Computed values

RuB2 on AlGaAs2(110) was studied in r²SCAN, where its γ_int equals 1.10 J m⁻².